Calculated properties

Within PBE+D3(BJ), TaW₃S₇Te [Cm, no. 8] is found to have a cell volume V of 445.7 Å³, a number of formula units Z of 2 and a volume per atom of 18.57 Å³. Within PBE+U, SnGe₂S₂O₄ [P1, no. 1] is found to have a unit cell volume (9 atoms) of 165.0 Å³. Within MACE-MPA-0+D3(BJ) (machine-learned potential), In₃Al₂Sb₅ [I4̄m2, no. 119] is found to have a conventional cell volume of 644.4 Å³ and a number of atoms in the cell of 20. Within r2SCAN, NaHf3N4 [P63/mmc] is found to have a unit cell volume (Z = 2) of 197.8 Å³. Within r2SCAN, Sn₂GeSi [R3m, no. 160] is found to have a unit cell volume (hexagonal axes, 12 atoms) of 336.0 Å³. SiSbSe₃ [R3̄, no. 148] was studied in rVV10, where its conventional cell volume (hexagonal axes) equals 815.9 Å³, its number of formula units Z equals 6 and its volume per atom equals 27.20 Å³. Co6AlAgCu6 [Pm] was studied in MACE-MPA-0 (machine-learned potential), where its unit-cell volume (Z = 1) equals 170.0 Å³ and its volume per atom equals 12.14 Å³. Within PBEsol, Na₂InBiBr₆ [R3, no. 146] is found to have a conventional cell volume (hexagonal axes, Z = 3) of 996.2 Å³. SeO₃ (selenium trioxide) [P2₁/c, no. 14] was studied in r2SCAN+D3(BJ)+SOC, where its cell volume V equals 229.9 Å³ and its number of atoms in the cell equals 16. Mg₂MoN₃ [Cmcm, no. 63] was studied in r2SCAN, where its conventional cell volume (24 atoms) equals 281.0 Å³ and its volume per atom equals 11.71 Å³. Within r2SCAN+rVV10, BaI₂ (barium iodide) [P3̄m1, no. 164] is found to have a volume of the unit cell (3 atoms) of 153.5 Å³. Within r2SCAN, InAl₃As₂SbP [Pm, no. 6] is found to have a conventional cell volume (8 atoms) of 200.9 Å³. CNOF₅ [P1, no. 1] was studied in rev-vdW-DF2, where its unit-cell volume equals 117.8 Å³ and its number of formula units Z equals 1. Within PBEsol, GaAlAsSb [P3m1, no. 156] is found to have a cell volume of 102.7 Å³, a number of formula units Z of 1 and a volume per atom of 25.69 Å³. α-MnMoO4 [C2/m] was studied in vdW-DF3-opt2, where its unit-cell volume (Z = 8) equals 668.6 Å³. Within r2SCAN, CoOsIr [Ama2, no. 40] is found to have a unit cell volume of 156.0 Å³, a number of atoms in the cell of 12 and a volume per atom of 13.00 Å³.